{"formula": "monoclinic Ca6 S5 Se1", "sg": "C2/m, no. 12", "case": "T = 600 K", "xc": "r2SCAN", "lattice thermal conductivity [W/(m K)]": 4.9, "isotopically pure lattice thermal conductivity [W/(m K)]": 5.0, "lattice thermal conductivity in 100 nm grains [W/(m K)]": 3.5, "lattice thermal diffusivity [mm²/s]": 2.9, "isochoric heat capacity [MJ/(m³ K)]": 1.72, "heat capacity weighted anharmonic linewidth percent of frequency": 2.0}
{"formula": "monoclinic Bi1 Mn1 Se3", "sg": "P21/m, no. 11", "case": "T = 300 K", "xc": "r²SCAN+rVV10", "remark": "metallic, and in good metals electrons carry most of the heat; the lattice part leaves out scattering by electrons, so may be too high", "lattice thermal conductivity (a) [W/(m K)]": 0.54, "lattice thermal conductivity (b) [W/(m K)]": 0.95, "lattice thermal conductivity (c) [W/(m K)]": 0.61}
{"formula": "rhombohedral O6 Rh1 Y3", "sg": "R-3, no. 148", "case": "T = 300 K", "xc": "r2SCAN", "lattice thermal conductivity [W/(m K)]": 12, "isotopically pure lattice thermal conductivity [W/(m K)]": 12, "lattice thermal conductivity in 100 nm grains [W/(m K)]": 6.4, "lattice thermal diffusivity [mm²/s]": 5.1, "isochoric heat capacity [MJ/(m³ K)]": 2.40, "heat capacity weighted anharmonic linewidth percent of frequency": 1.1}
{"formula": "rhombohedral Fe3 Sb2 Ti2", "sg": "R3m, no. 160", "case": "T = 300 K", "xc": "r2SCAN", "lattice thermal conductivity (a) [W/(m K)]": 11, "lattice thermal conductivity (b) [W/(m K)]": 11, "lattice thermal conductivity (c) [W/(m K)]": 9.6}
{"formula": "half-Heusler FeTiTe", "case": "T = 600 K", "xc": "r2SCAN", "lattice thermal conductivity [W/(m K)]": 12, "isotopically pure lattice thermal conductivity [W/(m K)]": 12, "lattice thermal conductivity in 100 nm grains [W/(m K)]": 8.4, "lattice thermal diffusivity [mm²/s]": 4.9, "isochoric heat capacity [MJ/(m³ K)]": 2.43, "heat capacity weighted anharmonic linewidth percent of frequency": 0.91}
{"formula": "AlB2-type chromium diboride", "case": "T = 600 K", "xc": "r2SCAN", "remark": "metallic, and in good metals electrons carry most of the heat; the lattice part leaves out scattering by electrons, so may be too high", "lattice thermal conductivity [W/(m K)]": 35, "isotopically pure lattice thermal conductivity [W/(m K)]": 38, "lattice thermal conductivity in 100 nm grains [W/(m K)]": 19, "lattice thermal diffusivity [mm²/s]": 7.7, "isochoric heat capacity [MJ/(m³ K)]": 4.58, "heat capacity weighted anharmonic linewidth percent of frequency": 1.4}
{"formula": "rhombohedral Fe1 Ni1 O3", "sg": "R3, no. 146", "case": "T = 600 K", "xc": "r²SCAN+U", "lattice thermal conductivity (a) [W/(m K)]": 5.7, "lattice thermal conductivity (b) [W/(m K)]": 5.7, "lattice thermal conductivity (c) [W/(m K)]": 5.2}
{"formula": "tetragonal Si4 Ti5", "sg": "P41212, no. 92", "case": "T = 600 K", "xc": "r2SCAN", "remark": "metallic, and in good metals electrons carry most of the heat; the lattice part leaves out scattering by electrons, so may be too high", "lattice thermal conductivity [W/(m K)]": 4.5, "isotopically pure lattice thermal conductivity [W/(m K)]": 4.5, "lattice thermal conductivity in 100 nm grains [W/(m K)]": 3.5, "lattice thermal diffusivity [mm²/s]": 1.7, "isochoric heat capacity [MJ/(m³ K)]": 2.63, "heat capacity weighted anharmonic linewidth percent of frequency": 1.1}
{"formula": "tetragonal In1 Mg1 Mn1 O4", "sg": "P4122, no. 91", "case": "T = 600 K", "xc": "r²SCAN+U", "lattice thermal conductivity [W/(m K)]": 5.6, "isotopically pure lattice thermal conductivity [W/(m K)]": 5.6, "lattice thermal conductivity in 100 nm grains [W/(m K)]": 3.5, "lattice thermal diffusivity [mm²/s]": 1.7, "isochoric heat capacity [MJ/(m³ K)]": 3.26, "heat capacity weighted anharmonic linewidth percent of frequency": 3.6}
{"formula": "shirokshinite (KNaMg2Si4O10F2)", "case": "T = 300 K", "xc": "r2SCAN", "lattice thermal conductivity (a) [W/(m K)]": 12, "lattice thermal conductivity (b) [W/(m K)]": 11, "lattice thermal conductivity (c) [W/(m K)]": 1.3}
{"formula": "tetragonal Al1 Cu1 Se4 Zn2", "sg": "I-42m, no. 121", "case": "T = 600 K", "xc": "r2SCAN", "lattice thermal conductivity [W/(m K)]": 3.7, "isotopically pure lattice thermal conductivity [W/(m K)]": 3.7, "lattice thermal conductivity in 100 nm grains [W/(m K)]": 2.2, "lattice thermal diffusivity [mm²/s]": 2.0, "isochoric heat capacity [MJ/(m³ K)]": 1.84, "heat capacity weighted anharmonic linewidth percent of frequency": 3.6}
{"formula": "tetragonal Cu1 P1 S3", "sg": "P42/mnm, no. 136", "case": "T = 300 K", "xc": "r2SCAN", "lattice thermal conductivity (a) [W/(m K)]": 3.2, "lattice thermal conductivity (b) [W/(m K)]": 3.2, "lattice thermal conductivity (c) [W/(m K)]": 3.9}
{"formula": "orthorhombic Cu3 Se2 Te2 V1", "sg": "Cmm2, no. 35", "case": "T = 600 K", "xc": "r2SCAN", "lattice thermal conductivity [W/(m K)]": 2.8, "isotopically pure lattice thermal conductivity [W/(m K)]": 2.8, "lattice thermal conductivity in 100 nm grains [W/(m K)]": 1.8, "lattice thermal diffusivity [mm²/s]": 1.6, "isochoric heat capacity [MJ/(m³ K)]": 1.72, "heat capacity weighted anharmonic linewidth percent of frequency": 3.2}
{"formula": "CoMn(PO4)2", "sg": "P21/m", "case": "at 600 K", "xc": "r²SCAN+U", "lattice thermal conductivity (a) [W/(m K)]": 2.9, "lattice thermal conductivity (b) [W/(m K)]": 3.4, "lattice thermal conductivity (c) [W/(m K)]": 2.9}
{"formula": "monoclinic Ni1 O6 Pu1 Sr1", "sg": "C2/c, no. 15", "case": "T = 600 K", "xc": "r²SCAN+U", "lattice thermal conductivity [W/(m K)]": 2.4, "isotopically pure lattice thermal conductivity [W/(m K)]": 2.4, "lattice thermal conductivity in 100 nm grains [W/(m K)]": 2.0, "lattice thermal diffusivity [mm²/s]": 0.87, "isochoric heat capacity [MJ/(m³ K)]": 2.73, "heat capacity weighted anharmonic linewidth percent of frequency": 4.0}
{"formula": "CoNbO4", "sg": "C2/m", "case": "at 300 K", "xc": "r²SCAN+U", "lattice thermal conductivity (a) [W/(m K)]": 24, "lattice thermal conductivity (b) [W/(m K)]": 33, "lattice thermal conductivity (c) [W/(m K)]": 24}